We ran SCAN+rVV10 on CsInBr3 [Fm-3m] and found that its unit cell volume (40 atoms) is 1482 Å³.
We ran r2SCAN+rVV10 on Nb5W4Co [P4/mmm] (remark: not the ground state; doubtful) and found that its unit cell volume is 162.1 Å³ and its number of atoms in the cell is 10.
We ran SevenNet-l3i5 (machine-learned potential) on orthorhombic S3SnSr2 [Immm] and found that its unit cell volume (Z = 2) is 327.6 Å³ and its volume per atom is 27.30 Å³.
We ran DFT-r2SCAN on rhombohedral Co3FeS8 [R-3] and found that its unit cell volume (hexagonal axes) is 498.2 Å³, its number of atoms in the cell is 36 and its volume per atom is 13.84 Å³.
We ran r2SCAN+rVV10 on rhombohedral AsBr3I3Sb [R3] and found that its unit cell volume (hexagonal axes, 24 atoms) is 895.7 Å³ and its volume per atom is 37.32 Å³.
We ran MACE-MPA-0 (machine-learned potential) on orthorhombic C2CoSc [Amm2] and found that its unit cell volume is 84.18 Å³ and its number of formula units Z is 2.
We ran r2SCAN+rVV10 on tetragonal AgGeSb2 [I-42d] and found that its unit cell volume is 468.2 Å³ and its number of formula units Z is 4.
When monoclinic As2PdPtRb4 [C2/m] is calculated with r2SCAN+rVV10, the unit cell volume (16 atoms) is 474.7 Å³ and the volume per atom is 29.67 Å³.
We ran DFT-PBE on orthorhombic MgS3SeZn3 [Amm2] and found that its unit cell volume (16 atoms) is 347.9 Å³.
When hexagonal GaSiZr6 [P-6m2] is calculated with TM, the unit cell volume (Z = 1) is 159.5 Å³.
We ran rVV10 on black P and found that its unit cell volume (8 atoms) is 163.4 Å³.
We ran DFT-PBEsol on C15 Mo2Zr and found that its unit cell volume (Z = 8) is 427.0 Å³.
We ran DFT-PBEsol on ZrTa6Nb2 [P-3m1] and found that its unit cell volume is 162.2 Å³ and its number of atoms in the cell is 9.
When orthorhombic Ag2AsInS4 [Ama2] is calculated with PET-MAD-S 1.6 (machine-learned potential), the unit cell volume is 781.2 Å³ and the number of atoms in the cell is 32.
We ran r2SCAN+rVV10 on Li2ZnCl4 [Pmn21] and found that its unit cell volume (Z = 2) is 312.1 Å³.
We ran OFR2 on rhombohedral KNbO6Y2 [R3] and found that its unit cell volume (hexagonal axes) is 433.1 Å³ and its number of atoms in the cell is 30.
We ran DFT-r2SCAN on tetragonal CoLaNSi [P4/nmm] and found that its unit cell volume (8 atoms) is 120.4 Å³.
When orthorhombic MoZr3 [Immm] is calculated with r2SCAN+SOC, the unit cell volume (8 atoms) is 168.7 Å³.
We ran rev-vdW-DF2 on trigonal Se6Te2V3W [P3m1] and found that its unit cell volume (Z = 1) is 257.3 Å³.
We ran DFT-r2SCAN on tetragonal AgKTe [P4/nmm] and found that its unit cell volume (Z = 2) is 183.3 Å³.
We ran DFT-r2SCAN on Ca2AsO3N [Pnma] and found that its unit cell volume is 379.7 Å³ and its number of atoms in the cell is 28.
When La2SrIn [P4/mmm] is calculated with HISS+SOC, the unit cell volume (Z = 1) is 150.6 Å³.
When Na2La4Ta2S11O [P1] is calculated with DFT-PBEsol, the unit cell volume is 438.5 Å³ and the number of formula units Z is 1.
When orthorhombic Ag2HgS2SnTe2 [Aem2] is calculated with DFT-PBEsol, the unit cell volume (32 atoms) is 899.5 Å³ and the volume per atom is 28.11 Å³.